Task: estimate the r²SCAN result for orthorhombic TiNiPd2 in Cmcm, No. 63.
Answer: total spin moment 0.00 μB per formula unit

Task: estimate the r²SCAN result for tetragonal CaMnCoP2 in I-4m2, No. 119.
Answer: total magnetic moment 1.86 μB/formula unit

Q: What does revTPSS give for tetragonal Zr3Si in I-4, No. 82?
A: The total spin moment is 0.00 μB/formula unit.

Q: What does r²SCAN give for Na2CuAs in Cmcm?
A: The total magnetic moment is 0.00 μB per formula unit.

Q: What does PBE+U give for trigonal Ag2MnI6O18 in P3, No. 143 (remark: another spin order may be lower)?
A: The total magnetic moment is 3.00 μB per formula unit.

Q: What does HSE give for Ba2RuTaO6 in P4/mmm (remark: another spin order may be lower)?
A: The net magnetic moment is 1.12 μB per formula unit.

Q: What does r2SCAN+D4 give for triclinic BiPSe2S2 in P-1, No. 2?
A: The net magnetic moment per formula unit is 0.00 μB.

Q: What does r²SCAN give for orthorhombic MoAl3 in Immm, No. 71?
A: The net moment is 0.00 μB per formula unit.

Task: estimate the r2SCAN+rVV10 result for tetragonal UPdPt2 in P4/mmm, No. 123.
Answer: total magnetic moment per formula unit 2.22 μB

Task: estimate the r²SCAN result for orthorhombic LiMnCO4 in Pnma, No. 62.
Answer: magnetic moment 0.00 μB per formula unit

Task: estimate the HSE result for SrB6O10 in P21.
Answer: net moment per formula unit 0.00 μB

Task: estimate the r²SCAN result for CsBeMnS3 in Cmcm.
Answer: total magnetic moment per formula unit 0.00 μB

Task: estimate the r²SCAN result for trigonal CaMnSe2 in P-3m1, No. 164.
Answer: net moment 0.00 μB per formula unit

Task: estimate the r2SCAN+rVV10 result for MnNb2Se6 in C2/m.
Answer: magnetic moment 0.00 μB per formula unit

Task: estimate the r²SCAN result for Li5SbS in R3m.
Answer: magnetic moment 0.00 μB/formula unit

Q: What does PBE+U give for cubic FeCoMn4O8 in F-43m, No. 216 (remark: another spin order may be lower)?
A: The magnetic moment is 9.00 μB/formula unit.

Task: estimate the r²SCAN result for orthorhombic LuRuB2 in Pnma, No. 62.
Answer: magnetic moment 0.00 μB/formula unit

Q: What does DFT-LDA give for tetragonal CrFe5Al4 in P4/mmm, No. 123 (remark: other calculations of this phase find no net moment)?
A: The total spin moment is 1.33 μB per formula unit.

Q: What does r²SCAN give for trigonal K2Na6Ni3Ga4 in P-3m1, No. 164?
A: The net magnetic moment is 0.00 μB/formula unit.

Task: estimate the GGA-PBEsol result for monoclinic MnFe2CoNi2 in P2/m, No. 10 (remark: another spin order may be lower).
Answer: total spin moment per formula unit 11.79 μB

Task: estimate the r²SCAN result for Cu3TaSe3S in R3m.
Answer: magnetic moment per formula unit 0.00 μB

Task: estimate the GGA-PBE result for cubic HfVF6 in Fm-3m, No. 225.
Answer: net magnetic moment per formula unit 0.00 μB

Q: What does r²SCAN give for trigonal Lu3Ru3GeAs2 in P3m1, No. 156?
A: The magnetic moment per formula unit is 0.00 μB.

Task: estimate the r²SCAN result for tetragonal Ba2RuSnO6 in P4/mmm, No. 123 (remark: another spin order may be lower).
Answer: magnetic moment 2.10 μB per formula unit

Q: What does r2SCAN+rVV10 give for kesterite Cu2ZnGeTe4?
A: The net moment is 0.00 μB per formula unit.

Task: estimate the r²SCAN result for monoclinic CuSc2O4 in P2_1/c, No. 14.
Answer: magnetic moment 0.00 μB/formula unit

Task: estimate the r2SCAN+U result for LiFeP2O7 in C2.
Answer: net moment 0.00 μB/formula unit

Task: estimate the GGA-PBEsol result for Mn2C in I4/mcm (remark: another spin order may be lower).
Answer: total spin moment 0.56 μB per formula unit

Q: What does r2SCAN+rVV10 give for Cs3Pd2O4 in Cmcm (remark: the magnetic order is undecided)?
A: The net magnetic moment is 1.00 μB/formula unit.

Q: What does r²SCAN give for CsCl-type LaCd?
A: The magnetic moment per formula unit is 0.45 μB.

Task: estimate the HSE result for cubic NaAc2RuSe6 in Fm-3m, No. 225 (remark: not the ground state).
Answer: magnetic moment 2.99 μB/formula unit

Q: What does GGA-PBE give for hexagonal MnNb3S6 in P6_322, No. 182?
A: The total magnetic moment is 4.19 μB/formula unit.